Computed values

compound, symmetry, functional, result
ScAg2, "I4/mmm, #139", PET-OMAD-S (machine-learned potential), unit cell volume 107.9 Å³; number of atoms in the cell 6
Li2SnF6, "P-31m, #162", r2SCAN, unit-cell volume 95.63 Å³; number of formula units Z 1; volume per atom 10.63 Å³
PbLa2SnO6, R3, PBEsol, unit cell volume (hexagonal axes) 481.0 Å³; number of atoms in the cell 30; volume per atom 16.03 Å³
In2AlSb3, "P3m1, #156", PET-OMat-S (machine-learned potential), unit-cell volume (6 atoms) 205.9 Å³
CaAgCu2Ni2, Imm2, LDA, volume of the unit cell 162.0 Å³; number of atoms in the cell 12
BaPdIn, "P213, #198", r2SCAN+SOC, unit cell volume 377.0 Å³; number of atoms in the cell 12
Cu3Al, "I4/mmm, #139", LDA, cell volume V 92.94 Å³; number of atoms in the cell 8; volume per atom 11.62 Å³
Ba2ZrSnO6, P4/mmm, rigid-ion Morse (force field), unit cell volume 144.1 Å³; number of formula units Z 1; volume per atom 14.41 Å³
SrZnO2, "Cmcm, #63", PBEsol, unit-cell volume 217.0 Å³; number of atoms in the cell 16
Pb4SeTe3, R-3m, MACE-MPA-0 (machine-learned potential), cell volume V (hexagonal axes) 817.8 Å³; number of atoms in the cell 24; volume per atom 34.07 Å³
Ca5Ag, "P4/mmm, #123", PET-OMAD-S (machine-learned potential), volume of the unit cell 209.6 Å³; number of formula units Z 1
Cs2TiSe3, "Cmcm, #63", MACE-MPA-0+D3(BJ) (machine-learned potential), unit cell volume (24 atoms) 825.8 Å³